[DFT (r2SCAN)] Ca2YRh4Sb3 in P-4m2: Sb 5p orbital occupancy per atom = 3.6, occupied Sb 5p band center relative to the Fermi level = -3.76 eV
[DFT (r2SCAN)] Ti6ZnBi2 in P-62m: Bi 6p orbital occupancy per atom = 3.8, occupied Bi 6p band center relative to the Fermi level = -3.58 eV
[r2SCAN+rVV10] TlInGe2Cl8 in P-1: Tl 6s orbital occupancy per atom = 1.9, centroid of the occupied Tl 6s PDOS (E_VBM = 0) = -3.08 eV, Tl 6p orbital occupancy per atom = 0.8, In 5s orbital occupancy per atom = 0.9, centroid of the occupied In 5s PDOS (E_VBM = 0) = -6.53 eV, In 5p orbital occupancy per atom = 1.4
[DFT (r2SCAN)] Ba4Ti2IrO10 in Cmce: O 2p orbital occupancy per atom = 5.0, centroid of the occupied O 2p PDOS (E_VBM = 0) = -3.40 eV
[r2SCAN+rVV10] Cs3SrIn3I8 in R-3m: Cs 5p orbital occupancy per atom = 6.0, centroid of the occupied Cs 5p PDOS (E_VBM = 0) = -8.10 eV, In 5s orbital occupancy per atom = 2.0, centroid of the occupied In 5s PDOS (E_VBM = 0) = -2.51 eV, In 5p orbital occupancy per atom = 0.9, I 5p orbital occupancy per atom = 5.5
[r2SCAN+rVV10] Bi2AlS4I in C2/m: I 5p orbital occupancy per atom = 5.4, centroid of the occupied I 5p PDOS (E_VBM = 0) = -1.42 eV
[DFT (r2SCAN)] Mg4PdCu3 in P4/mmm: Pd 4d orbital occupancy per atom = 9.7, occupied Pd 4d band center relative to the Fermi level = -3.31 eV, Cu 3d orbital occupancy per atom = 9.9, occupied Cu 3d band center relative to the Fermi level = -3.11 eV
[DFT (r2SCAN)] Sr2BiNbO6 in Pn-3: O 2p orbital occupancy per atom = 5.1, centroid of the occupied O 2p PDOS (E_VBM = 0) = -3.13 eV
[DFT (r2SCAN)] La5Al2Ge2 in Cmce: La 5d orbital occupancy per atom = 2.0, occupied La 5d band center relative to the Fermi level = -1.44 eV, La 4f orbital occupancy per atom = 0.1, occupied La 4f band center relative to the Fermi level = -0.85 eV, Al 3p orbital occupancy per atom = 2.2, occupied Al 3p band center relative to the Fermi level = -1.15 eV
[r2SCAN+rVV10] KC6OF5·2H2O in C2/c: O 2p orbital occupancy per atom = 5.0, centroid of the occupied O 2p PDOS (E_VBM = 0) = -4.10 eV, F 2p orbital occupancy per atom = 5.2, centroid of the occupied F 2p PDOS (E_VBM = 0) = -7.04 eV
[r2SCAN+U] Ba2FeReO6 in I4/mmm: Ba 5p orbital occupancy per atom = 5.9, occupied Ba 5p band center relative to the Fermi level = -12.72 eV, Fe 3d orbital occupancy per atom = 6.1, occupied Fe 3d band center relative to the Fermi level = -4.43 eV, Re 5d orbital occupancy per atom = 4.0, occupied Re 5d band center relative to the Fermi level = -6.14 eV
[r2SCAN+rVV10] CsAg2InCl6 in R3: In 5p orbital occupancy per atom = 1.4, Cl 3p orbital occupancy per atom = 5.5, centroid of the occupied Cl 3p PDOS (E_VBM = 0) = -2.72 eV
[r2SCAN+rVV10] C4H12I5N in C2/c: C 2p orbital occupancy per atom = 3.1, centroid of the occupied C 2p PDOS (E_VBM = 0) = -5.85 eV, H 1s orbital occupancy per atom = 0.6, centroid of the occupied H 1s PDOS (E_VBM = 0) = -5.89 eV, N 2p orbital occupancy per atom = 2.3, centroid of the occupied N 2p PDOS (E_VBM = 0) = -6.83 eV
[DFT (r2SCAN)] NiCo3Cr8S16 in R3m: Ni 3d orbital occupancy per atom = 8.4, centroid of the occupied Ni 3d PDOS (E_VBM = 0) = -2.76 eV, Co 3d orbital occupancy per atom = 7.4, centroid of the occupied Co 3d PDOS (E_VBM = 0) = -2.52 eV, Cr 3d orbital occupancy per atom = 4.7, centroid of the occupied Cr 3d PDOS (E_VBM = 0) = -2.23 eV
[DFT (r2SCAN)] La2Y2Ge2N in I4/mmm: Ge 4s orbital occupancy per atom = 1.4, occupied Ge 4s band center relative to the Fermi level = -8.15 eV, Ge 4p orbital occupancy per atom = 3.2, occupied Ge 4p band center relative to the Fermi level = -1.91 eV, N 2p orbital occupancy per atom = 4.1, occupied N 2p band center relative to the Fermi level = -3.64 eV
[DFT (r2SCAN)] Sr2Ag3Sn4Ge in P-4m2: Ge 4s orbital occupancy per atom = 1.6, occupied Ge 4s band center relative to the Fermi level = -8.41 eV, Ge 4p orbital occupancy per atom = 2.8, occupied Ge 4p band center relative to the Fermi level = -3.60 eV
[DFT (r2SCAN)] Ba3HfIr2O9 in P63/mmc: Ba 5p orbital occupancy per atom = 5.9, occupied Ba 5p band center relative to the Fermi level = -12.17 eV, Hf 5d orbital occupancy per atom = 1.8, occupied Hf 5d band center relative to the Fermi level = -4.59 eV, Ir 5d orbital occupancy per atom = 6.6, occupied Ir 5d band center relative to the Fermi level = -4.09 eV
[r2SCAN+U+rVV10] Tl2MnI5 in P1: Tl 6s orbital occupancy per atom = 1.9, occupied Tl 6s band center relative to the Fermi level = -4.45 eV, Tl 6p orbital occupancy per atom = 1.0, Mn 3d orbital occupancy per atom = 5.3, occupied Mn 3d band center relative to the Fermi level = -4.19 eV, I 5p orbital occupancy per atom = 5.3
[DFT (r2SCAN)] Y6NiAs2 in P-62m: Y 4d orbital occupancy per atom = 2.1, occupied Y 4d band center relative to the Fermi level = -1.84 eV, Ni 3d orbital occupancy per atom = 8.8, occupied Ni 3d band center relative to the Fermi level = -2.06 eV, As 4s orbital occupancy per atom = 1.5, occupied As 4s band center relative to the Fermi level = -11.28 eV
[r2SCAN+rVV10] C15H13ClN2O3 in P-1: N 2p orbital occupancy per atom = 3.3, centroid of the occupied N 2p PDOS (E_VBM = 0) = -5.52 eV, Cl 3p orbital occupancy per atom = 5.0, centroid of the occupied Cl 3p PDOS (E_VBM = 0) = -3.73 eV
[r2SCAN+U] Mn4O7 in P-1: Mn 3d orbital occupancy per atom = 4.8, centroid of the occupied Mn 3d PDOS (E_VBM = 0) = -4.78 eV, O 2p orbital occupancy per atom = 5.0, centroid of the occupied O 2p PDOS (E_VBM = 0) = -4.30 eV
[DFT (r2SCAN)] Sc2ZnGa8 in P4/mmm: Ga 4p orbital occupancy per atom = 2.1, occupied Ga 4p band center relative to the Fermi level = -3.95 eV
[r2SCAN+U+rVV10] Fe3(PO4)2·8H2O in C2/m: Fe 3d orbital occupancy per atom = 6.2, centroid of the occupied Fe 3d PDOS (E_VBM = 0) = -3.26 eV, H 1s orbital occupancy per atom = 0.4, centroid of the occupied H 1s PDOS (E_VBM = 0) = -9.09 eV, P 3p orbital occupancy per atom = 1.1, centroid of the occupied P 3p PDOS (E_VBM = 0) = -6.88 eV
[DFT (r2SCAN)] YPTe in Pnma: Y 4d orbital occupancy per atom = 2.0, centroid of the occupied Y 4d PDOS (E_VBM = 0) = -2.97 eV, P 3p orbital occupancy per atom = 3.5, centroid of the occupied P 3p PDOS (E_VBM = 0) = -3.77 eV, Te 5s orbital occupancy per atom = 1.7, centroid of the occupied Te 5s PDOS (E_VBM = 0) = -10.76 eV
[DFT (r2SCAN)] La14YSc in P4/mmm: Sc 3d orbital occupancy per atom = 1.4, occupied Sc 3d band center relative to the Fermi level = -0.68 eV
[r2SCAN+rVV10] Rb3Tl3CaCl8 in R-3m: Rb 4p orbital occupancy per atom = 6.0, centroid of the occupied Rb 4p PDOS (E_VBM = 0) = -9.09 eV, Tl 6s orbital occupancy per atom = 1.9, centroid of the occupied Tl 6s PDOS (E_VBM = 0) = -2.86 eV, Tl 6p orbital occupancy per atom = 0.7, Cl 3p orbital occupancy per atom = 5.7
[r2SCAN+rVV10] CsRbWSe4 in P21/m: Cs 5p orbital occupancy per atom = 6.0, centroid of the occupied Cs 5p PDOS (E_VBM = 0) = -7.78 eV, Rb 4p orbital occupancy per atom = 6.0, centroid of the occupied Rb 4p PDOS (E_VBM = 0) = -10.25 eV, W 5d orbital occupancy per atom = 4.7, Se 4p orbital occupancy per atom = 4.6
[r2SCAN+rVV10] C9H5AsS2 in P21/c: As 4p orbital occupancy per atom = 2.9, centroid of the occupied As 4p PDOS (E_VBM = 0) = -3.00 eV, S 3p orbital occupancy per atom = 3.9, centroid of the occupied S 3p PDOS (E_VBM = 0) = -4.33 eV
[DFT (r2SCAN)] TlBeB3O6 in Pna21: O 2p orbital occupancy per atom = 4.9, centroid of the occupied O 2p PDOS (E_VBM = 0) = -3.55 eV
[DFT (r2SCAN)] BaAg3Ge in I4mm: Ge 4p orbital occupancy per atom = 3.7, occupied Ge 4p band center relative to the Fermi level = -2.30 eV
[DFT (r2SCAN)] BiNb3(PO4)6 in R3: Bi 6s orbital occupancy per atom = 1.9, centroid of the occupied Bi 6s PDOS (E_VBM = 0) = -6.96 eV, Bi 6p orbital occupancy per atom = 1.1, centroid of the occupied Bi 6p PDOS (E_VBM = 0) = -5.01 eV, Nb 4d orbital occupancy per atom = 2.5, centroid of the occupied Nb 4d PDOS (E_VBM = 0) = -5.11 eV
[DFT (r2SCAN)] Ba2AuIn7 in P4mm: In 5p orbital occupancy per atom = 2.3, occupied In 5p band center relative to the Fermi level = -2.80 eV